Simulation summary

With DFT (r2SCAN), we obtain for SrNi₂ (space group C2/m) an electric field gradient (EFG) Vzz at strontium nuclei of -8.91 ×10²¹ V/m², a ηQ(Sr) of 0.70, a Sr NQCC (absolute value) of 65.7 MHz and a highest-frequency Sr NQR line of 10.5 MHz.

With DFT (r2SCAN), we obtain for Ti₂RhGa₂ (space group P4/mbm) an electric field gradient (EFG) Vzz at titanium nuclei of -3.02 ×10²¹ V/m², a ηQ(Ti) of 0.12, a Ti NQCC (absolute value) of 18.1 MHz, a highest-frequency Ti NQR line of 3.86 MHz, an electric field gradient (EFG) Vzz at rhodium nuclei of 3.18 ×10²¹ V/m² and a ηQ(Rh) of 0.00.

With DFT (r2SCAN), we obtain for SrMgSi (space group P6₃/mmc) an electric field gradient (EFG) Vzz at strontium nuclei of -0.60 ×10²¹ V/m², a ηQ(Sr) of 0.00, a Sr NQCC (absolute value) of 4.41 MHz, a highest-frequency Sr NQR line of 0.735 MHz, an electric field gradient (EFG) Vzz at magnesium nuclei of 3.73 ×10²¹ V/m² and a ηQ(Mg) of 0.00.

With DFT (r2SCAN), we obtain for Y₂Rh₂Au (space group P4/mbm) an electric field gradient (EFG) Vzz at yttrium nuclei of -7.11 ×10²¹ V/m², a ηQ(Y) of 0.50, an electric field gradient (EFG) Vzz at rhodium nuclei of 11.4 ×10²¹ V/m² and a ηQ(Rh) of 0.42.

Calculations on Cs3Mn2Cl2F5 (space group I4/mmm) with r²SCAN+U yield an electric field gradient (EFG) Vzz at manganese nuclei of -3.44 ×10²¹ V/m², a ηQ(Mn) of 0.00, a Mn NQCC (absolute value) of 27.4 MHz, a highest-frequency Mn NQR line of 8.23 MHz, an electric field gradient (EFG) Vzz at chlorine nuclei of 7.39 ×10²¹ V/m² and a ηQ(Cl) of 0.00.

Calculations on KAgYBr₅ (space group C2/c) with r²SCAN+rVV10 yield an electric field gradient (EFG) Vzz at potassium nuclei of -1.79 ×10²¹ V/m², a ηQ(K) of 0.58, a K NQCC (absolute value) of 2.61 MHz, a highest-frequency K NQR line of 1.38 MHz, an electric field gradient (EFG) Vzz at silver nuclei of -3.41 ×10²¹ V/m² and a ηQ(Ag) of 0.93.

Calculations on K3CeY3Te8 (space group R-3m) with r²SCAN+rVV10 yield an electric field gradient (EFG) Vzz at potassium nuclei of -0.85 ×10²¹ V/m², a ηQ(K) of 0.26, a K NQCC (absolute value) of 1.24 MHz, a highest-frequency K NQR line of 0.625 MHz, an electric field gradient (EFG) Vzz at yttrium nuclei of 0.20 ×10²¹ V/m² and a ηQ(Y) of 0.26.

Calculations on Hf3NbPd2 (space group P4/mmm) with DFT (r2SCAN) yield an electric field gradient (EFG) Vzz at niobium nuclei of 11.6 ×10²¹ V/m², a ηQ(Nb) of 0.00, a Nb NQCC (absolute value) of 89.7 MHz, a highest-frequency Nb NQR line of 14.9 MHz, an electric field gradient (EFG) Vzz at palladium nuclei of -6.34 ×10²¹ V/m² and a ηQ(Pd) of 0.00.

With DFT (r2SCAN), we obtain for YMg₉Ag₃ (space group C2/m) an electric field gradient (EFG) Vzz at yttrium nuclei of -1.08 ×10²¹ V/m² and a ηQ(Y) of 0.03.

With DFT (r2SCAN), we obtain for CaCu3Ti4O12 (space group Im-3) an electric field gradient (EFG) Vzz at calcium nuclei of 0.00 ×10²¹ V/m², an electric field gradient (EFG) Vzz at copper nuclei of -9.53 ×10²¹ V/m², a ηQ(Cu) of 0.10, a Cu NQCC (absolute value) of 50.7 MHz, a highest-frequency Cu NQR line of 25.4 MHz and an electric field gradient (EFG) Vzz at titanium nuclei of -0.72 ×10²¹ V/m².

With DFT (r2SCAN), we obtain for ScRuZn₄ (space group F4̄3m) an electric field gradient (EFG) Vzz at scandium nuclei of 0.00 ×10²¹ V/m², an electric field gradient (EFG) Vzz at ruthenium nuclei of 0.00 ×10²¹ V/m², an electric field gradient (EFG) Vzz at zinc nuclei of 1.79 ×10²¹ V/m², a ηQ(Zn) of 0.00, a Zn NQCC (absolute value) of 5.29 MHz and a highest-frequency Zn NQR line of 1.59 MHz.

With DFT (r2SCAN), we obtain for CaNb₄O₆ (space group P4/mmm) an electric field gradient (EFG) Vzz at calcium nuclei of 0.03 ×10²¹ V/m².